DFT results

compound  space group  system  functional  remark  result
CoFeMg2Ge2  Ibam, no. 72  -  r²SCAN  -  V<sub>zz</sub> at the Co nucleus 2.32 ×10²¹ V/m²; EFG asymmetry parameter η at the Co site 0.74; Co quadrupolar coupling constant C<sub>Q</sub> (absolute value) 23.5 MHz; highest Co NQR frequency 4.75 MHz; V<sub>zz</sub> at the Ge nucleus -2.41 ×10²¹ V/m²; EFG asymmetry parameter η at the Ge site 0.94
Ba<sub>4</sub>Bi<sub>3</sub>O<sub>10</sub>  I4/mmm  -  r²SCAN  -  pressure coefficient dω/dp of the highest optical phonon 5.6 cm-1/GPa; mode Grüneisen parameter γ(ω<sub>max</sub>) 1.22; lowest Grüneisen parameter among modes from 50 cm-1 upward -0.1; bulk modulus of elasticity 108 GPa
ThSbTe  P4/nmm  -  r²SCAN  -  E<sub>f</sub> -1.2 eV atom⁻¹
Zr<sub>2</sub>CoSi<sub>2</sub>  C2/m  -  r²SCAN  -  Fermi-level density of states 0.37 per eV per atom
zirconium disulfide (ZrS<sub>2</sub>)  R-3m  external pressure of 1 GPa  PET-OMAD-S+D3(BJ) (machine-learned potential)  -  lowest zone-centre optic mode frequency (negative when imaginary) 169.3 1/cm
aluminum tetraoxycarbide (Al<sub>4</sub>CO<sub>4</sub>)  Cmc2<sub>1</sub>  point defect Mg<sub>Al</sub>, Wyckoff site 4a, x = 0, y = 0.06, z = 0  r2SCAN with HSE06 band edges  further charges may be stable  N<sub>unpaired</sub> (q = 0) 1; N<sub>unpaired</sub> (q = -1) 0.00
D024 TiPt3  P63/mmc  +3.38% shear strain between [0001] and [11-20]  optPBE-vdW  -  calculated energy gap 0.0 eV
Pb<sub>4</sub>Sn<sub>2</sub>Ta<sub>2</sub>O<sub>13</sub>  C222<sub>1</sub>  -  r²SCAN  -  average volume per atom 14 Å³ per atom